DFT results

## CoO6U2 in P321, calculated at 600 K
r2SCAN+U results
κph: 2.8 W m-1 K-1
phonon thermal conductivity of the isotopically pure crystal: 2.8 W m-1 K-1
κ_lat (grain size 100 nm): 2.3 W m-1 K-1
thermal diffusivity α (lattice only): 0.94 mm²/s
constant-volume heat capacity: 2.92 MJ/(m³ K)
heat-capacity-weighted relative anharmonic linewidth (% of phonon frequency): 5.2